Simulation summary

DFT-r2SCAN predicts that cubic LiCa₂Ga in Fm-3m has a unit cell volume (16 atoms) of 417.8 Å³. DFT-PBEsol gives hexagonal Ti₄SbN₂S in P-6m2 a cell volume V (Z = 1) of 103.5 Å³. r2SCAN+rVV10 gives YCdAsSe in P-3 a unit cell volume of 626.4 Å³, a number of atoms in the cell of 24 and a volume per atom of 26.10 Å³. DFT-PBEsol gives cubic TlAg₃ in Fm-3m a cell volume V of 297.2 Å³ and a number of atoms in the cell of 16. DFT-r2SCAN predicts that Fr2NbBr6 in Fm-3m has a cell volume (Z = 4) of 1329 Å³. SCAN predicts that L12 Mg₃In in Pm-3m has a conventional cell volume (4 atoms) of 88.16 Å³ and a volume per atom of 22.04 Å³. rev-vdW-DF2 gives MoTe2 in P63mc a cell volume (Z = 2) of 149.5 Å³. DFT-r2SCAN predicts that monoclinic ordered Rb₀.₅K₀.₅F₃ in C2/m has a cell volume V of 314.1 Å³ and a number of atoms in the cell of 16. DFT-PBEsol gives Ni3Sn2Bi2 in C2/m a unit cell volume (Z = 2) of 265.9 Å³. DFT-HSE06 gives orthorhombic Cs₂CeO₃ in Cmc2₁ a volume of the unit cell of 579.6 Å³ and a number of atoms in the cell of 24. DFT-r2SCAN predicts that tetragonal Co₅Pd₄H in I4/mmm has a volume of the conventional unit cell (Z = 2) of 237.8 Å³. EAM (force field) predicts that cubic molybdenum in Im-3m has a unit cell volume (2 atoms) of 31.26 Å³.